orthorhombic SiPN3 [Pmn21, no. 31]
functional: r2SCAN
total magnetic moment per formula unit: 0.00 μB

rhombohedral Sr2La2NiW2O12 [R-3m, no. 166]
functional: HSE06
remark: another spin order may be lower
total spin moment per formula unit: 2.00 μB

trigonal intermetallic Co9AuSn2 [P-3m1, no. 164]
functional: HSE06
remark: doubtful: the cells may be in different spin or electronic states, so their differences needn't come from the stated change; another spin order may be lower
magnetic moment per formula unit: 17.37 μB

orthorhombic ClF5 [Cmc21, no. 36]
functional: r²SCAN+rVV10
net moment per formula unit: 0.00 μB

Co5CuAl6 [Cmmm]
functional: HISS
remark: other calculations of this phase find no net moment
total spin moment: 4.60 μB per formula unit

monoclinic RbLiY2Ge2S6 [P21/m, no. 11]
functional: r²SCAN+rVV10
magnetic moment per formula unit: 0.00 μB

cubic cesium potassium cerium iodide Cs2KCeI6 [Fm-3m, no. 225]
functional: r²SCAN+U
remark: the magnetic order is undecided
magnetic moment per formula unit: 1.0 μB

tetragonal potassium iron iodide KFeI4 [I41/a, no. 88]
functional: r²SCAN+U
net moment: 0.00 μB/formula unit

hexagonal lanthanum indium bromide La5In3Br [P63/mcm, no. 193]
functional: r2SCAN
magnetic moment per formula unit: 0.00 μB

Ti2GaSi [P21/c]
functional: r2SCAN
magnetic moment per formula unit: 0.00 μB

triclinic zinc iron sulfide Zn6Fe10S21 [P1, no. 1]
functional: r2SCAN
magnetic moment: 0.00 μB/formula unit

monoclinic lithium barium ruthenium fluoride LiBaRuF6 [P21/c, no. 14]
functional: r2SCAN
remark: the magnetic order is undecided
magnetic moment: 1.00 μB per formula unit

TaCoNi2Al4 [P4/mmm]
functional: WC
remark: another spin order may be lower
total magnetic moment: 0.81 μB per formula unit

monoclinic zirconium tungsten rhenium nitride ZrWRe2N6 [C2, no. 5]
functional: r2SCAN
magnetic moment: 0.00 μB/formula unit

YBCO (Ba2YCu3O7)
functional: r²SCAN+rVV10
remark: in its own antiferromagnetic order
magnetic moment per formula unit: 0.00 μB

tetragonal neptunium cobalt germanide NpCo2Ge2 [I4/mmm, no. 139]
functional: LDA
remark: other calculations of this phase find no net moment
total magnetic moment: 3.90 μB per formula unit